First-principles data

Ba3(AsO4)2 (R-3m), interstitial As; HSE; E(+/3+) - E_VBM: 2.55 eV; E_CBM - E(+/3+): 3.73 eV; E(-/+) - E_VBM: 3.58 eV; E_CBM - E(-/+): 2.70 eV; E(3-/-) - E_VBM: 4.84 eV; E_CBM - E(3-/-): 1.44 eV
α-trisilicon tetranitride (P31c), K substitutional on Si (KSi), site 6c at 0.08 0.51 0; HSE; E(-/0) - E_VBM: 1.23 eV; E_CBM - E(-/0): 4.91 eV; E(3-/-) - E_VBM: 3.39 eV; E_CBM - E(3-/-): 2.74 eV
HgZn2S3 (mercury zinc sulfide) (Fdd2), vacant Zn site (VZn), site 8a at 0 0 0.5; r²SCAN with HSE06 band edges (remark: further charges may be stable); E(2+/4+) - E_VBM: 0.02 eV; E_CBM - E(2+/4+): 2.09 eV; E(0/2+) - E_VBM: 0.49 eV; E_CBM - E(0/2+): 1.61 eV; E(2-/0) - E_VBM: 0.73 eV; E_CBM - E(2-/0): 1.37 eV
columbite titanium(IV) oxide, Ti self-interstitial (Ti_i); r²SCAN with HSE06 band edges (remark: further charges may be stable); E(3+/4+) - E_VBM: 3.03 eV; E_CBM - E(3+/4+): 1.17 eV; E(2+/3+) - E_VBM: 3.13 eV; E_CBM - E(2+/3+): 1.06 eV; E(+/2+) - E_VBM: 3.47 eV; E_CBM - E(+/2+): 0.73 eV
BaGa2Ge2O8 (P21/c), Sb on Ge's site, site 4e at 0.44 0.7 0.07; r²SCAN with HSE06 band edges; E(0/+) - E_VBM: 3.54 eV; E_CBM - E(0/+): 1.78 eV; E(-/0) - E_VBM: 3.58 eV; E_CBM - E(-/0): 1.75 eV
LiSi2N3 (Cmc2_1), vacant N site (VN), site 4a at 0 0.23 0.57; DD-RSH-CAM (remark: further charges may be stable); E(+/3+) - E_VBM: 1.01 eV; E_CBM - E(+/3+): 6.65 eV; E(0/+) - E_VBM: 4.57 eV; E_CBM - E(0/+): 3.09 eV; E(-/0) - E_VBM: 5.05 eV; E_CBM - E(-/0): 2.61 eV
zinc-blende CdTe (F-43m), Li on Cd's site; r²SCAN+rVV10 with HSE06 band edges; E(-/0) - E_VBM: 0.07 eV; E_CBM - E(-/0): 1.50 eV [measured: CdTe (F-43m): defect level above the valence band = 0.058 eV (for Li, acceptor), defect level above the valence band = 57.8 meV (for Li, acceptor)]
amorphous SnO2, Ti on Sn's site, mean over sites; HSE (remark: this method failed its lab check; a learned potential made the glass; only 2 of 6 sites gave a value); E(-/0) - E_VBM: 3.65 eV; E_CBM - E(-/0): -1.31 eV
stannic sulfide (R-3m), F substitutional on S (FS), site 6c at 0 0 0.14; DD-RSH-CAM (remark: further charges may be stable); E(0/+) - E_VBM: 2.21 eV; E_CBM - E(0/+): 0.44 eV; E(-/0) - E_VBM: 2.53 eV; E_CBM - E(-/0): 0.12 eV
CdInPSe (R3m), vacant In site (VIn); HSE; E(+/3+) - E_VBM: 0.51 eV; E_CBM - E(+/3+): 0.85 eV; E(3-/2-) - E_VBM: 1.31 eV; E_CBM - E(3-/2-): 0.05 eV
a-Zn0.2Sn0.2O0.6, F substitutional on O (FO), mean over sites; HSE (remark: this method failed its lab check; a learned potential made the glass; only 1 of 6 sites gave a value); E(-/+) - E_VBM: 3.08 eV; E_CBM - E(-/+): -0.64 eV
disilicon dinitride oxide (Cmc2_1), N-on-Si antisite (NSi); r²SCAN with HSE06 band edges; E(3-/2-) - E_VBM: 4.59 eV; E_CBM - E(3-/2-): 2.02 eV